tetragonal Pt2FeMo (I4/mmm); r2SCAN; magnitude of m_s(Mo) with SOC 0.87 μB; magnitude of m_s(Fe) with SOC 3.08 μB; net μ_spin (SOC) 2.02 μB per formula unit
Ca3Al2GaSi2TaO14 (C2); PBEsol; E_form -3.0 eV atom⁻¹
La2S3 (P21/m), (100) surface; r2SCAN; surface energy σ 0.7 J m-2
tetragonal ordered In0.5Al0.5Se (I4/mcm), conduction electrons; HSE06 with spin–orbit coupling; maximum S²σ/τ at 300 K 2.2 ×10¹⁰ W/(m K² s); maximum S²σ/τ at 600 K 6.4 ×10¹⁰ W/(m K² s); maximum S²σ/τ at 900 K 11 ×10¹⁰ W/(m K² s)
rutile SnO2 (P42/mnm), on the lattice of ZrO2; PBEsol; ⟨d_NN⟩ 2.093 Å; average distance from the Sn site to its 6 nearest neighbors 2.098 Å
orthorhombic Ag3Pd5 (Cmmm), uniaxially strained by +1.6% along [010]; PET-OMAD-S (machine-learned potential); lowest zone-center optical phonon frequency (negative if imaginary) 92.06 cm-1
HoRh (Pm-3m); BEEF-vdW; lattice parameter along the a axis 3.422 Å; vs experiment: a = 3.388 Å
monoclinic TlCl2Br (Cm), freestanding sheet, 2L; PET-OMat-S+D3(BJ) (machine-learned potential); cleavage energy 0.2 J m-2
tetragonal AlVTi (I4mm); PBEsol+SOC; electronic density of states near the Fermi level (within about 0.2 eV) 1.226 states/eV per atom; largest atomic spin magnetic moment 0.427 μB; magnitude of the largest atomic orbital magnetic moment 0.007 μB
orthorhombic Bi3AuCu2Ca6 (Immm); PET-MAD-S 1.6 (machine-learned potential); cell volume per atom 27 Å³/atom
tetragonal Pd6ZrY (P4/mmm); r2SCAN; interband contribution to ε_2 at 3 eV 21; interband contribution to ε_2 at 5 eV 9.5
telluronevskite (Bi3TeSe2) (P-3m1); r2SCAN+rVV10; modulus of rigidity (G) 19.6 GPa; tensile modulus 49.7 GPa; Poisson ratio 0.27; D_calc 8.00 g cm⁻³; bulk modulus (K) 33.0 GPa; Ranganathan–Ostoja-Starzewski anisotropy index 2.1
monoclinic AcCeRb2Se4 (P2/m); r2SCAN+rVV10 shifted to the HSE06 gap; index of refraction at 589 nm for light polarized perpendicular to the ab-plane 2.02; refractive index at 589 nm for light polarized along b 2.12; refractive index n_a at 589 nm 2.12
SrMg3SiN4 (I41/a), Al on Si's site, in the growth that favours it most; r2SCAN with HSE06 band edges (remark: further charges may be stable); defect formation energy at mid-gap -0.04 eV
trigonal AlCr8V3 (P3m1); r2SCAN; ρλ product along the least favorable axis 29.0 ×10⁻¹⁶ Ω m²
tetragonal Ag6BO8S (I41/amd); r2SCAN; mean Bader charge on silver atoms 0.67 e; mean Bader charge on boron atoms 2.41 e; mean Bader charge on sulfur atoms 4.06 e; mean Bader charge on oxygen atoms -1.31 e